Simulation summary

DFT (r2SCAN) predicts that the (001) facet of K₂SnTe₃ (space group #64) has a surface ionisation energy of 5.5 eV.
r2SCAN+rVV10 with HSE06 band edges gives Fm-3m VN(100) on P42/m PdS(001) (remark: this method failed a lab check: a barrier's change between two metals on one substrate) a Schottky barrier height for electrons of -0.0950 eV and a Schottky barrier height for holes of 0.976 eV.
r2SCAN+rVV10 predicts that C₈H₁₀FN₃O₅ (space group #4) has an E_hull of 286 meV/atom, a cohesive energy E_c of 4.71 eV atom⁻¹ and a ρ_calc of 1.74 g cm⁻³.
DFT (r2SCAN) gives Ca₅GaZn₄ (space group #123) an interband contribution to ε_2 at 3 eV of 5.7 and an interband contribution to ε_2 at 5 eV of 4.5.
r2SCAN with HSE06 band edges predicts that Li on Mg's site in MgNb2O6 (space group Pbcn) (in the growth that favours it most) has an energy of formation for net charge -1 with the electron chemical potential at the VBM of 3.10 eV.
r2SCAN+rVV10 with HSE06 band edges gives the hexagonal WS₂(0001)/orthorhombic Ca₃GeO(011) interface a VBM of WS₂ relative to Ca₃GeO of -1.08 eV and a CBM of WS₂ relative to Ca₃GeO of -0.183 eV.
DFT (LDA) predicts that CGe₄Sn (space group #119) (remark: doubtful: the cell is unstable against strain in DFT) has a shear modulus (VRH average) of 41.51 GPa, a polycrystalline Young's modulus (Hill) of 107.1 GPa, an elastic stiffness coefficient c11 of 120.1 GPa, an elastic stiffness coefficient c12 of 77.22 GPa, an elastic stiffness coefficient c13 of 57.01 GPa and an elastic stiffness coefficient c33 of 141.9 GPa.
DFT (r2SCAN) gives Al₃BaPd₂ (space group #63) a Pd NQCC (absolute value) of 97.6 MHz and a highest nuclear quadrupole resonance frequency of palladium of 28.7 MHz.
DFT (r2SCAN) predicts that Hf₂N₄NbSc (space group #10) has a mean Bader effective charge Q_B of Sc of 1.76 e, a mean Bader effective charge Q_B of Hf of 2.15 e, a mean Bader effective charge Q_B of Nb of 1.67 e and a mean Bader effective charge Q_B of N of -1.94 e.
DFT (r2SCAN) gives BaSn2 (space group P-3m1) an optical absorption per unit volume of a small spherical particle in water between 400 and 700 nm of 11 μm²/μm³ and an optical absorption per unit volume of a small spherical particle in water between 700 and 1350 nm of 3.0 μm²/μm³.
PET-OMat-S (machine-learned potential) predicts that IrO₃Ti (space group #166) has an elastic stiffness coefficient c44 of 52.03 GPa, a Poisson's ratio (Hill) of 0.395, a longitudinal sound velocity v_l (polycrystalline) of 5.468 km s⁻¹, a transverse acoustic velocity v_T in polycrystalline form of 2.274 km s⁻¹ and a Debye temperature from elastic constants of 340.5 K.
DFT (r2SCAN) predicts that B₄Nb₃W (space group #6) has an unscreened free-carrier plasma energy ħω_p of 5.23 eV, a minimum unscreened plasma energy over polarizations of 4.52 eV, a ħω of the lowest plasmon of 23.53 eV, a solar absorptance of an opaque sample of 42 %, a luminous transmittance T_lum for a 10 nm thin film of 23 % and a hyperbolic spectral bandwidth Δ(ħω) of 0.00 eV.